| Compound | Space group | Case | Functional | Density of states within about 0.4 eV of the Fermi level [states/eV per atom] |
|---|---|---|---|---|
| Y5Si3 | P63/mcm | - | LDA | 0.681 |
| Hf₂PdSi₂ | Immm | - | PBEsol | 0.534 |
| Y₃PSe₂ | C2/m | - | LDA | 0.419 |
| LaRhZn11 | P-1 | neutral Zn vacancy (next to 2 Rh and 8 Zn), 26-atom cell | PBEsol | 0.423 |